Computed values

According to r²SCAN+rVV10, Cs3Sc2HfTe6 in C2/m has a states at Fermi level with spin-orbit coupling of 0.42 per eV per atom.

According to PET-OMAD-S (machine-learned potential), cubic ordered Zn2Sn0.5Si0.5O4 in F-43m has a volume of 11 Å³/atom.

According to r²SCAN+rVV10, a LaPt2(111)/cubic hafnium oxide (111) stack has a shortest distance across of 2.30 Å and an interface dipole of 0.35 eV.

At the DFT-r2SCAN level, La2PdCuSi2 in P-6m2 shows a wavelength (dip in reflectance) of 530 nm and a reflectance (dip in reflectance) of 31 %.

According to DFT-r2SCAN, BiMg2O2(AsO4) in Cmcm has a mean Bader charge (Bi) of 1.90 e, a mean Bader charge (Mg) of 1.77 e, a mean Bader charge (As) of 2.87 e and a mean Bader charge (O) of -1.38 e.

At the DFT-r2SCAN level, antiperovskite Ca3GeN shows a bulk modulus of 60 GPa.

At the DFT-HSE06 level, the H_i-S_As complex in CuAu-I ordered In0.5Ga0.5As in P-4m2 (ordered mixed crystal) shows a binding energy (positive if they attract) (S_As(+1) + H_i(+1) → S_As–H_i(+2)) of -0.32 eV and a binding energy (positive if they attract) (S_As(+1) + H_i(+1) + 2 e⁻ → S_As–H_i(0)) of 0.38 eV.

At the DFT-r2SCAN level, monoclinic Y2Mg3Ag2 in C2/m shows a unscreened plasma energy of free electrons of 4.53 eV, a least unscreened plasma energy over polarisations of 4.05 eV, a lowest plasmon of 10.94 eV, a plasmonic quality −ε1/ε2 at 633 nm of 0.85, a sunlight absorbed by an opaque piece of 30 % and a daylight through a 10 nm film of 37 %.